{"compound": "CsCl-type YSb", "space_group": "Pm-3m", "method": "r2SCAN+rVV10", "magnetic moment [μB per formula unit]": 0.00}
{"compound": "Sr2HfO4", "space_group": "Pbam", "method": "DFT (r2SCAN)", "total spin moment [μB per formula unit]": 0.00}
{"compound": "Cr2CoGe", "space_group": "F-43m", "method": "TASK", "magnetic moment [μB/formula unit]": 7.00}
{"compound": "Bi2Se2S", "space_group": "Pnma", "method": "r2SCAN+rVV10", "magnetic moment [μB/formula unit]": 0.00}
{"compound": "TiCd2", "space_group": "P6/mmm", "method": "optB86b-vdW+SOC", "net moment [μB/formula unit]": 0.00}
{"compound": "CrTiCN", "space_group": "Cm", "method": "DFT-PBEsol", "M_tot [μB per formula unit]": 0.00}
{"compound": "CsCl-type LaZn", "space_group": "Pm-3m", "method": "DFT (r2SCAN)", "total spin moment per formula unit [μB]": 0.00}
{"compound": "AmTiSbO6", "space_group": "P312", "method": "DFT (r2SCAN)", "net magnetic moment [μB/formula unit]": 6.00}
{"compound": "CoVO4", "space_group": "Pnma", "method": "r2SCAN+U", "total magnetic moment [μB/formula unit]": 0.00}
{"compound": "CaLaCoNbO6", "space_group": "Pc", "method": "DFT (r2SCAN)", "M_tot [μB per formula unit]": 0.00}
{"compound": "Co3Ni8", "space_group": "C2/m", "method": "DFT (r2SCAN)", "magnetic moment per formula unit [μB]": 11.37}
{"compound": "MgZnGeTe3", "space_group": "R3m", "method": "r2SCAN+rVV10", "magnetic moment per formula unit [μB]": 0.00}
{"compound": "RuPt3Ni2", "space_group": "P3m1", "method": "r2SCAN+SOC", "remark": "another spin order may be lower", "total magnetic moment [μB/formula unit]": 2.39}
{"compound": "NbMn2", "space_group": "P6_3/mmc", "method": "PBE0", "remark": "in its own antiferromagnetic order", "total spin moment [μB per formula unit]": 0.00}
{"compound": "alpha-NaFeO2", "space_group": "R-3m", "method": "r2SCAN+U+rVV10", "total spin moment [μB per formula unit]": 0.00}
{"compound": "Zn4AlSbTe4", "space_group": "R3m", "method": "HSE06+D3", "total spin moment [μB per formula unit]": 0.00}
{"compound": "PtAu2CrO6", "space_group": "Pn-3", "method": "r2SCAN+U", "remark": "the magnetic order is undecided", "M_tot [μB per formula unit]": 0.00}
{"compound": "KBa7MgAl12SbO24", "space_group": "R3m", "method": "r2SCANh", "magnetic moment [μB/formula unit]": 0.00}
{"compound": "ScMnPt2", "space_group": "P4/mmm", "method": "DFT (LDA)", "remark": "other calculations of this phase find no net moment", "total spin moment [μB/formula unit]": 3.87}
{"compound": "Cs2IrBr5", "space_group": "P4/mmm", "method": "DFT-PBEsol", "M_tot [μB per formula unit]": 0.00}
{"compound": "BaCuPuTe3", "space_group": "Cmcm", "method": "r2SCAN+rVV10", "magnetic moment [μB per formula unit]": 0.00}
{"compound": "Hf6AuGa", "space_group": "Pm-3", "method": "DFT (r2SCAN)", "magnetic moment [μB/formula unit]": 0.39}
{"compound": "Sr4Bi3", "space_group": "I-43d", "method": "r2SCAN+rVV10", "magnetic moment per formula unit [μB]": 0.00}
{"compound": "NiScSe", "space_group": "P2_1/m", "method": "r2SCAN+rVV10", "remark": "the magnetic order is undecided", "M_tot [μB per formula unit]": 0.32}